Computed values

DFT-r2SCAN run on AsPPd2Sr (I4mm) finished: real part of the relative permittivity at 633 nm = 0.31, imaginary relative permittivity (2nk) at 633 nm = 15
DFT-r2SCAN run on AlAm2O6Ta (I4/m) finished: electron DOS mass mde = 1.7 mₑ, conduction-band effective DOS at 300 K = 5.8e+19 cm^-3, spacing of the two lowest conduction bands in the spin channel of the CBM = 0.00 eV, hole mass = 3.8 mₑ, hole density-of-states effective mass = 14 mₑ, effective DOS Nv (T = 300 K) = 1.3e+21 cm^-3